* Mg2ZnCdSe4 (Cm), +3% biaxial strain in the (010) plane, other dimensions held: PBEsol (remark: without LO-TO splitting) highest zone-center phonon frequency 270 cm-1